DFT results

| Compound | Space group | Functional | ωp [eV] | r.m.s. Fermi speed [×10⁵ m/s] | Interconnect figure of merit ρλ [×10⁻¹⁶ Ω m²] | Lowest Drude plasma frequency [eV] | Maximum Drude plasma frequency [eV] | ρ0λ along the best axis [×10⁻¹⁶ Ω m²] |
|---|---|---|---|---|---|---|---|---|
| Y8Sn3SbTe4 | R-3m | r²SCAN+rVV10 | 2.74 | 6.86 | 45.3 | 2.69 | 2.76 | 44.4 |
| Y3Zn9Ga2 | Immm | DFT (r2SCAN) | 4.12 | 5.40 | 16.7 | 3.47 | 4.67 | 13.5 |